DFT results

LaCuAl3 (space group No. 119) was studied in r²SCAN, where its DOS at the Fermi level equals 0.29 per eV per atom. CoNi2Bi2S2 (space group No. 12) was studied in r²SCAN, where its DOS at the Fermi level equals 0.29 per eV per atom. Within r²SCAN, La5AuGe2 (space group No. 140) is found to have a DOS at the Fermi level of 0.64 per eV per atom. Within r²SCAN, Zr3SnC (space group No. 63) is found to have a DOS at the Fermi level of 0.48 per eV per atom. Within r²SCAN, Ag4SbTe (space group P4/mmm) is found to have a DOS at the Fermi level of 0.20 per eV per atom. Within r²SCAN, VRu3P2 (space group Pmc21) is found to have a DOS at the Fermi level of 0.26 per eV per atom. Within r²SCAN, ZrTi6Sn6 (space group No. 191) is found to have a DOS at the Fermi level of 0.47 per eV per atom. Within r²SCAN, VNiAs2 (space group No. 62) is found to have a DOS at the Fermi level of 0.41 per eV per atom. Ba2Sr2Pd3 (space group C2/m) was studied in r²SCAN, where its DOS at the Fermi level equals 0.34 per eV per atom. Ti3Pt4 (space group R-3) was studied in r²SCAN, where its DOS at the Fermi level equals 0.66 per eV per atom. Within r²SCAN, ordered Ta1.5Nb0.5Ru (space group No. 65) is found to have a DOS at the Fermi level of 0.36 per eV per atom. Within r²SCAN, Cr2Al3 (space group No. 213) is found to have a DOS at the Fermi level of 0.33 per eV per atom. Pd6Au5Bi (space group No. 71) was studied in r²SCAN, where its DOS at the Fermi level equals 0.30 per eV per atom. Within r²SCAN, Ba4RhGa3 (space group No. 25) is found to have a DOS at the Fermi level of 0.76 per eV per atom. Within r²SCAN, MgAu4 (space group No. 87) is found to have a DOS at the Fermi level of 0.27 per eV per atom. Within r²SCAN, Zr4Ru2In5 (space group No. 10) is found to have a DOS at the Fermi level of 0.56 per eV per atom. Mn2Pd9Au (space group No. 123) was studied in r²SCAN, where its DOS at the Fermi level equals 0.83 per eV per atom. VMn4Co10Ga5 (space group No. 166) was studied in r²SCAN, where its DOS at the Fermi level equals 0.48 per eV per atom. Within r²SCAN, TiPd3Au4 (space group Immm) is found to have a DOS at the Fermi level of 0.37 per eV per atom. CoNi4Al5 (space group No. 123) was studied in r²SCAN, where its DOS at the Fermi level equals 0.38 per eV per atom. Within r²SCAN, Sc4Mg3In (space group No. 166) is found to have a DOS at the Fermi level of 0.96 per eV per atom. Within r2SCAN+rVV10, Pd5SbSe2 (space group No. 139) is found to have a DOS at the Fermi level of 0.55 per eV per atom. AlCr4Se8 (space group No. 216) was studied in r²SCAN, where its DOS at the Fermi level equals 0.68 per eV per atom. Within r²SCAN, Ca3Ag4 (space group No. 148) is found to have a DOS at the Fermi level of 0.41 per eV per atom. Within r2SCAN+U, BaFe(PO4)2 (space group No. 12) is found to have a DOS at the Fermi level of 0.24 per eV per atom. Within r²SCAN, CmFePO (space group P4/nmm) is found to have a DOS at the Fermi level of 0.035 per eV per atom. Within r²SCAN, LuFe6Ge6 (space group No. 191) is found to have a DOS at the Fermi level of 0.39 per eV per atom. Within r²SCAN, La2Rh4Sn3As (space group No. 115) is found to have a DOS at the Fermi level of 0.51 per eV per atom. Ta4VFe3 (space group No. 47) was studied in r²SCAN, where its DOS at the Fermi level equals 0.84 per eV per atom. Within r²SCAN, AgZn2Ga (space group No. 44) is found to have a DOS at the Fermi level of 0.29 per eV per atom. SrCoC (space group No. 14) was studied in r²SCAN, where its DOS at the Fermi level equals 0.13 per eV per atom. Zr2Cd (space group No. 139) was studied in r²SCAN, where its DOS at the Fermi level equals 0.87 per eV per atom.